1. cubic RbVBr₆ (F-43m), +4.5% uniaxial strain parallel to [001]: vdW-DF-cx volume 31.8 Å³ per atom